DFT results

PBEsol gives LaO₃Y (Imma) a volume of the conventional unit cell (Z = 4) of 303.0 Å³ and a volume per atom of 15.15 Å³.
r2SCAN gives Rb2PdF3I (Amm2) a volume of the conventional unit cell of 329.3 Å³, a number of formula units Z of 2 and a volume per atom of 23.52 Å³.
Tersoff (force field) gives ZnO (R3m) a volume of the conventional unit cell (hexagonal axes, 24 atoms) of 283.0 Å³.
PBE predicts that S₈Sn (I4̄) has a volume of the conventional unit cell of 646.7 Å³, a number of formula units Z of 2 and a volume per atom of 35.93 Å³.
r2SCAN predicts that CoHfSi (Pnma) has a volume of the conventional unit cell of 172.0 Å³ and a number of atoms in the cell of 12.
HSE06 gives BiGaOSc₂ (P4/mmm) a volume of the conventional unit cell (5 atoms) of 97.85 Å³ and a volume per atom of 19.57 Å³.
PBEsol predicts that Nb4MoWC2N4 (Cm) has a volume of the conventional unit cell of 253.8 Å³ and a number of formula units Z of 2.
r2SCAN gives CuPt-ordered AlAs₂Ga (R3m) a volume of the conventional unit cell (hexagonal axes) of 274.0 Å³ and a number of formula units Z of 3.
HSE06 gives Bi2WO6 (Fmm2) a volume of the conventional unit cell (36 atoms) of 511.2 Å³ and a volume per atom of 14.20 Å³.
r2SCAN+U gives Bi₂NiO₆ (P312) a volume of the conventional unit cell (9 atoms) of 116.5 Å³.
PBEsol gives FeNi (Pm3̄m) a volume of the conventional unit cell of 22.05 Å³ and a number of formula units Z of 1.
HSE06 gives Cl₂F₄Ir (P1̄) a volume of the conventional unit cell (Z = 1) of 168.5 Å³.
PET-OMAD-S (machine-learned potential) predicts that Ag₂PS₄Y (C2/m) has a volume of the conventional unit cell of 295.6 Å³ and a number of formula units Z of 2.
PET-MAD-S 1.6 (machine-learned potential) gives In2AlGaS4 (Cm) a volume of the conventional unit cell of 388.4 Å³, a number of formula units Z of 2 and a volume per atom of 24.27 Å³.
r2SCAN+U predicts that Ac4NiMn2PdO12 (R-3) has a volume of the conventional unit cell (hexagonal axes, 60 atoms) of 755.4 Å³.
MACE-MPA-0 (machine-learned potential) predicts that AgLaSTe (P2₁/c) has a volume of the conventional unit cell of 411.7 Å³, a number of atoms in the cell of 16 and a volume per atom of 25.73 Å³.